DFT results

[r2SCAN+rVV10] MgHg3O4 (magnesium mercury oxide) (P-1): volume of the conventional unit cell = 697.0 Å³, number of formula units Z = 6
[PET-OMat-S+D3(BJ) (machine-learned potential)] hexagonal barium dibromide (P-62m): volume of the conventional unit cell (Z = 3) = 304.6 Å³, volume per atom = 33.85 Å³
[PBEsol] intermetallic Mo2IrRh (P4/mmm): volume of the conventional unit cell (Z = 1) = 57.58 Å³
[mBEEF] hcp cobalt metal (P63/mmc): volume of the conventional unit cell (2 atoms) = 20.92 Å³
[PBEsol] BeHgSi2As4 (I-4): volume of the conventional unit cell (16 atoms) = 339.8 Å³
[r2SCAN] Ca2AuIn7 (P-4m2): volume of the conventional unit cell = 267.1 Å³, number of formula units Z = 1, volume per atom = 26.71 Å³
[PBEsol] Ga3AlP4 (gallium aluminum phosphide) (Cm): volume of the conventional unit cell = 322.9 Å³, number of formula units Z = 2, volume per atom = 20.18 Å³
[r2SCAN] CdInGaO4 (Imma): volume of the conventional unit cell = 352.9 Å³, number of formula units Z = 4
[PET-OMat-S (machine-learned potential)] TlZrS2Cl (P21/m): volume of the conventional unit cell (10 atoms) = 276.1 Å³
[MACE-MPA-0 (machine-learned potential)] intermetallic Cu5Sn (C2/m): volume of the conventional unit cell = 163.4 Å³, number of atoms in the cell = 12
[r2SCAN+rVV10] P4 Sb2 Zn3 (P21): volume of the conventional unit cell = 1657 Å³, number of atoms in the cell = 72
[r2SCAN+D3(BJ)] Cl1 I1 (P21/c): volume of the conventional unit cell (8 atoms) = 312.2 Å³, volume per atom = 39.02 Å³
[PBEsol] cubic rubidium hexaiodostannate(IV): volume of the conventional unit cell = 1506 Å³, number of atoms in the cell = 36, volume per atom = 41.84 Å³
[r2SCAN] CaCo3O5 (calcium cobalt oxide) (Cmcm): volume of the conventional unit cell = 345.6 Å³, number of formula units Z = 4, volume per atom = 9.600 Å³
[PBE] Ru2PdIrSi2 (ruthenium palladium iridium silicide) (P-6m2): volume of the conventional unit cell = 82.52 Å³, number of atoms in the cell = 6
[HSE06] TaNbSb2 (tantalum niobium antimonide) (Pmm2): volume of the conventional unit cell (8 atoms) = 166.5 Å³
[r2SCAN+SOC] intermetallic MgScPt (Cmcm): volume of the conventional unit cell = 222.7 Å³, number of formula units Z = 4, volume per atom = 18.56 Å³
[r2SCAN] Al4N3P (Pm): volume of the conventional unit cell = 99.58 Å³, number of formula units Z = 1
[r2SCAN-L] Be2 Cd4 S1 Te5 (P3m1): volume of the conventional unit cell = 356.0 Å³, number of formula units Z = 1
[r2SCAN] Nd3ZnN (Pm-3m): volume of the conventional unit cell (5 atoms) = 123.1 Å³
[r2SCAN] Ti3Ta2B6 (titanium tantalum boride) (Cmmm): volume of the conventional unit cell = 225.3 Å³, number of atoms in the cell = 22
[HISS] intermetallic W3Au (Pm-3n): volume of the conventional unit cell (8 atoms) = 126.3 Å³
[rev-vdW-DF2] Hf1 S1 Se1 Te4 Zr2 (Cm): volume of the conventional unit cell (Z = 2) = 507.0 Å³, volume per atom = 28.17 Å³
[SevenNet-0 (machine-learned potential)] Cs3TaNb2O9 (cesium tantalum niobium oxide) (Cmmm): volume of the conventional unit cell = 431.6 Å³, number of formula units Z = 2
[PBEsol+D3] hexagonal trilithium antimonide (P63/mmc): volume of the conventional unit cell = 149.4 Å³, number of formula units Z = 2
[PBEsol] intermetallic TiCu (P-6m2): volume of the conventional unit cell (Z = 1) = 27.51 Å³
[PET-OMat-S (machine-learned potential)] CdHg4ZnTe6 (cadmium mercury zinc telluride) (Cm): volume of the conventional unit cell = 852.3 Å³, number of atoms in the cell = 24
[PBE] TiWO5 (titanium tungsten oxide) (Pmn21): volume of the conventional unit cell (Z = 2) = 189.7 Å³
[PET-OMat-S (machine-learned potential)] Fe2Pt3Ni3 (Cm): volume of the conventional unit cell (Z = 2) = 210.2 Å³, volume per atom = 13.14 Å³
[r2SCAN] intermetallic Sc4MgHf (P4/mmm): volume of the conventional unit cell = 143.9 Å³, number of atoms in the cell = 6, volume per atom = 23.98 Å³
[r2SCAN+rVV10] NaIn5S8 (sodium indium sulfide) (R-3m): volume of the conventional unit cell (hexagonal axes) = 959.3 Å³, number of atoms in the cell = 42
[PET-OMat-S (machine-learned potential)] LiNb2O4 (lithium niobium oxide) (Fd-3m): volume of the conventional unit cell (Z = 8) = 647.0 Å³